Calculated properties

Task: estimate the r2SCAN+rVV10 result for Cu2HgI4 (copper(I) tetraiodomercurate(II)) (P-42m, tetragonal).
Answer: n(Cu 3d) per atom summed over filled states 9.9, normalized first moment of the occupied Cu 3d projected density of states about the VBM -1.39 eV, n(Hg 5d) per atom summed over filled states 10, normalized first moment of the occupied Hg 5d projected density of states about the VBM -7.25 eV, n(I 5p) per atom summed over filled states 5.4 and normalized first moment of the occupied I 5p projected density of states about the VBM -3.14 eV